Compound	Space group	Theory	Remark	Bulk over shear modulus	Longitudinal sound speed [km/s]	Transverse sound speed [km/s]	Mean sound speed [km/s]	Debye temperature [K]	Minimum lattice thermal conductivity [W/(m K)]
Mn<sub>4</sub>Zn<sub>9</sub>	I-43m	r2SCAN meta-GGA	metallic, and in good metals electrons carry most of the heat	1.98	4.48	2.46	2.74	336	0.89